orthorhombic Ag2PbGeS4 (Ama2, orthorhombic), positive charge carriers (holes) by r2SCAN with spin–orbit coupling (remark: The undoped crystal's own electrons and holes change the coefficient by 10 μV/K or more up to 10¹⁸ per cm³ at 900 K, and the second set's often at heavier doping and lower temperature too. Those values hang on the gap, and on giving electrons and holes the same relaxation time. r2SCAN usually makes a gap too narrow) -> Seebeck coefficient at 900 K (doping 1e+18 per cm³) 686 μV/K, Seebeck coefficient at 900 K (doping 1e+19 per cm³) 499 μV/K, Seebeck coefficient at 900 K (doping 1e+20 per cm³) 303 μV/K, Seebeck coefficient at 900 K (doping 1e+21 per cm³) 126 μV/K
orthorhombic Li2HgSiS2Se2 (Fmm2, orthorhombic) by PET-MAD-S 1.6+D3(BJ) (machine-learned potential) -> lowest optical phonon at the zone centre (negative if imaginary) 42.45 cm⁻¹
monoclinic SrTiV2O8 (C2/m, monoclinic), positive charge carriers (holes) by r2SCAN with spin–orbit coupling -> highest power factor over relaxation time (300 K) 8.5 ×10¹⁰ W/(m K² s), highest power factor over relaxation time (600 K) 18 ×10¹⁰ W/(m K² s), highest power factor over relaxation time (900 K) 24 ×10¹⁰ W/(m K² s)
monoclinic Pt6Bi2As (C2/m, monoclinic) by DFT (r2SCAN) -> electrons per atom (filled shells, Pt 5d) 9.0, band centre from the Fermi level (filled shells, Pt 5d) -3.34 eV, electrons per atom (filled shells, Bi 6s) 1.9, band centre from the Fermi level (filled shells, Bi 6s) -10.79 eV, electrons per atom (filled shells, Bi 6p) 2.8, band centre from the Fermi level (filled shells, Bi 6p) -4.34 eV